First-principles data

compound  space group  method  result
MnBeZn2O4  I-42m  r2SCAN+rVV10  volume of the unit cell 167.8 Å³; number of formula units Z 2; volume per atom 10.49 Å³
Ag$_4$Zn  Immm  r²SCAN  volume of the unit cell (Z = 2) 166.4 Å³
KTeO3  Fm-3m  r2SCAN+rVV10  volume of the unit cell (Z = 8) 538.0 Å³
TiNbSn2As2  P4mm  LDA  volume of the unit cell 113.1 Å³; number of formula units Z 1